{"compound": "ZnNiMnO4", "space_group": "P4_122", "method": "r²SCAN+U", "elastic constant (C11) [GPa]": 305, "elastic constant (C12) [GPa]": 117, "elastic constant (C13) [GPa]": 155, "elastic constant (C33) [GPa]": 252, "elastic constant (C44) [GPa]": 92.7, "elastic constant (C66) [GPa]": 55.3}
{"compound": "PtTe2", "space_group": "P63mc", "method": "r²SCAN+rVV10", "elastic constant (C11) [GPa]": 131, "elastic constant (C12) [GPa]": 56.1, "elastic constant (C13) [GPa]": 22.7, "elastic constant (C33) [GPa]": 40.1, "elastic constant (C44) [GPa]": 13.1}
{"compound": "Ba2Au3As", "space_group": "Fmmm", "method": "DFT (r2SCAN)", "elastic constant (C44) [GPa]": 16.9, "elastic constant (C55) [GPa]": 20.7, "elastic constant (C66) [GPa]": 19.8}
{"compound": "BaGa4Sb2O12", "space_group": "I4/m", "method": "DFT (r2SCAN)", "elastic constant (C11) [GPa]": 179, "elastic constant (C12) [GPa]": 141, "elastic constant (C13) [GPa]": 102, "elastic constant (C33) [GPa]": 341, "elastic constant (C44) [GPa]": 77.1, "elastic constant (C66) [GPa]": 59.8}
{"compound": "La2Ni4CuSi3", "space_group": "P-4m2", "method": "DFT (r2SCAN)", "elastic constant (C11) [GPa]": 211, "elastic constant (C12) [GPa]": 64.4, "elastic constant (C13) [GPa]": 107, "elastic constant (C33) [GPa]": 175, "elastic constant (C44) [GPa]": 60.4, "elastic constant (C66) [GPa]": 21.3}
{"compound": "RbGeBr3", "space_group": "Pna21", "method": "r²SCAN+rVV10", "elastic constant (C44) [GPa]": 6.0, "elastic constant (C55) [GPa]": 7.1, "elastic constant (C66) [GPa]": 9.6}
{"compound": "Ti6VO12", "space_group": "P-1", "method": "r²SCAN+U", "elastic constant (C44) [GPa]": 81.8, "elastic constant (C55) [GPa]": 103, "elastic constant (C66) [GPa]": 115, "elastic constant (C14) [GPa]": -5.8, "elastic constant (C15) [GPa]": -4.8, "elastic constant (C16) [GPa]": 8.2}
{"compound": "Be3Mn4Ge3O12S", "space_group": "P-43n", "method": "r²SCAN+U and HSE06", "elastic constant (C11) [GPa]": 153, "elastic constant (C12) [GPa]": 91.1, "elastic constant (C44) [GPa]": 48.0}
{"compound": "Sr8N4S", "space_group": "F-43m", "method": "r²SCAN+rVV10", "elastic constant (C11) [GPa]": 46.3, "elastic constant (C12) [GPa]": 41.5, "elastic constant (C44) [GPa]": 20.2}
{"compound": "Ba2YGaS5", "space_group": "Cmc21", "method": "r²SCAN+rVV10 and r²SCAN", "elastic constant (C11) [GPa]": 104, "elastic constant (C12) [GPa]": 29.3, "elastic constant (C13) [GPa]": 33.9, "elastic constant (C22) [GPa]": 62.0, "elastic constant (C23) [GPa]": 37.1, "elastic constant (C33) [GPa]": 64.9}
{"compound": "Ag2Ru2O7", "space_group": "C2/m", "method": "DFT (r2SCAN)", "elastic constant (C44) [GPa]": 8.0, "elastic constant (C55) [GPa]": 21.3, "elastic constant (C66) [GPa]": 10.8, "elastic constant (C15) [GPa]": -19.4, "elastic constant (C25) [GPa]": 0.6, "elastic constant (C35) [GPa]": -8.1}
{"compound": "Er2CoGe2", "space_group": "C2/m", "method": "DFT (r2SCAN)", "elastic constant (C44) [GPa]": 67.3, "elastic constant (C55) [GPa]": 60.5, "elastic constant (C66) [GPa]": 63.6, "elastic constant (C15) [GPa]": -6.5, "elastic constant (C25) [GPa]": 10.9, "elastic constant (C35) [GPa]": 5.1}
{"compound": "AgAuAl2Te4", "space_group": "I-42m", "method": "r²SCAN+rVV10", "elastic constant (C11) [GPa]": 67.7, "elastic constant (C12) [GPa]": 48.0, "elastic constant (C13) [GPa]": 46.8, "elastic constant (C33) [GPa]": 71.5, "elastic constant (C44) [GPa]": 20.8, "elastic constant (C66) [GPa]": 25.6}
{"compound": "BaCaAu2Sn2", "space_group": "P-3m1", "method": "DFT (r2SCAN)", "elastic constant (C11) [GPa]": 128, "elastic constant (C12) [GPa]": 44.7, "elastic constant (C13) [GPa]": 25.4, "elastic constant (C33) [GPa]": 74.8, "elastic constant (C44) [GPa]": 25.7, "elastic constant (C14) [GPa]": 4.9}
{"compound": "Te3Cl2", "space_group": "P2_1/c", "method": "r²SCAN+rVV10", "elastic constant (C46) [GPa]": 0.0}
{"compound": "Li2PbTa2O7", "space_group": "I4/mmm", "method": "DFT (r2SCAN)", "elastic constant (C11) [GPa]": 359, "elastic constant (C12) [GPa]": 105, "elastic constant (C13) [GPa]": 70.0, "elastic constant (C33) [GPa]": 99.9, "elastic constant (C44) [GPa]": 84.2, "elastic constant (C66) [GPa]": 87.2}
{"compound": "Sc8CoNi2", "space_group": "C2/m", "method": "DFT (r2SCAN)", "elastic constant (C11) [GPa]": 114, "elastic constant (C12) [GPa]": 49.6, "elastic constant (C13) [GPa]": 48.7, "elastic constant (C22) [GPa]": 128, "elastic constant (C23) [GPa]": 51.0, "elastic constant (C33) [GPa]": 119}
{"compound": "CsSc(HPO4)2", "space_group": "P21/c", "method": "DFT (r2SCAN)", "elastic constant (C11) [GPa]": 105, "elastic constant (C12) [GPa]": 32.6, "elastic constant (C13) [GPa]": 24.9, "elastic constant (C22) [GPa]": 70.7, "elastic constant (C23) [GPa]": 31.4, "elastic constant (C33) [GPa]": 71.9}
{"compound": "Hf2In2C", "space_group": "R-3m", "method": "DFT (r2SCAN)", "elastic constant (C11) [GPa]": 221, "elastic constant (C12) [GPa]": 54.9, "elastic constant (C13) [GPa]": 48.2, "elastic constant (C33) [GPa]": 259, "elastic constant (C44) [GPa]": 34.8, "elastic constant (C14) [GPa]": 12.8}
{"compound": "CuCo4InSe8", "space_group": "F-43m", "method": "DFT (r2SCAN)", "elastic constant (C11) [GPa]": 137, "elastic constant (C12) [GPa]": 70.5, "elastic constant (C44) [GPa]": 52.4}
{"compound": "Ag2Cu(NO3)4", "space_group": "P-1", "method": "DFT (r2SCAN)", "elastic constant (C11) [GPa]": 42.8, "elastic constant (C12) [GPa]": 13.3, "elastic constant (C13) [GPa]": 28.1, "elastic constant (C22) [GPa]": 22.6, "elastic constant (C23) [GPa]": 23.4, "elastic constant (C33) [GPa]": 41.7}
{"compound": "C9H14Br2N4", "space_group": "P2_1/m", "method": "r²SCAN+rVV10", "elastic constant (C44) [GPa]": 7.9, "elastic constant (C55) [GPa]": 6.6, "elastic constant (C66) [GPa]": 9.9, "elastic constant (C15) [GPa]": -1.0, "elastic constant (C25) [GPa]": 0.7, "elastic constant (C35) [GPa]": -0.9}
{"compound": "NbPSe", "space_group": "Immm", "method": "DFT (r2SCAN)", "elastic constant (C11) [GPa]": 191, "elastic constant (C12) [GPa]": 72.3, "elastic constant (C13) [GPa]": 99.6, "elastic constant (C22) [GPa]": 251, "elastic constant (C23) [GPa]": 85.1, "elastic constant (C33) [GPa]": 261}
{"compound": "Tl3Sc2SbS6", "space_group": "C2/m", "method": "DFT (r2SCAN)", "elastic constant (C44) [GPa]": 28.7, "elastic constant (C55) [GPa]": 28.8, "elastic constant (C66) [GPa]": 35.5, "elastic constant (C15) [GPa]": -11.9, "elastic constant (C25) [GPa]": 12.1, "elastic constant (C35) [GPa]": 0.1}